Computed values

* tetragonal Hf$_{2}$ZrAuN in P4/mmm: r²SCAN permittivity at 633 nm (ε1) 11, permittivity at 633 nm (ε2) 21
* MgZr2Ga in P4/mmm: r²SCAN mean Bader charge (Mg) 1.42 e, mean Bader charge (Zr) 0.26 e, mean Bader charge (Ga) -1.90 e
* chalcopyrite magnesium silicon arsenide in I$\bar{4}$2d, Ni atom occupying a Mg lattice site (Ni$_{Mg}$): r2SCAN with HSE06 band edges unpaired electrons (charge +1) 1, unpaired electrons (charge 0) 2, unpaired electrons (charge -1) 1
* Sr5Mg2Zn in Pbam: r²SCAN elastic constant (C44) 13.1 GPa, elastic constant (C55) 15.0 GPa, elastic constant (C66) 7.8 GPa
* orthorhombic strontium fluoride (SrF$_{2}$) in Pnma: r²SCAN bulk over shear modulus 2.50, longitudinal sound speed 4.89 km/s, transverse sound speed 2.50 km/s, mean sound speed 2.80 km/s, Debye temperature 340 K, minimum lattice thermal conductivity 0.92 W/(m K) [measured: SrF2 (Fm-3m): longitudinal speed of sound = 5.228 km/s (260 K, Hill average of single-crystal elastic constants), transverse speed of sound = 2.845 km/s (300 K, Hill average of single-crystal elastic constants); SrF2 (fluorite, Fm-3m): Debye temperature = 382 K (low-temperature limit)]
* monoclinic In$_{2}$ZrSe$_{3}$ in P2$_{1}$/m: r2SCAN+rVV10 energy of formation -1.0 eV per atom
* orthorhombic Y$_{3}$Ag$_{3}$Ga$_{8}$(100) slab in Immm: r²SCAN surface energy 1.1 J/m²
* orthorhombic Ta$_{3}$W in Immm: r²SCAN volume 17 Å³ per atom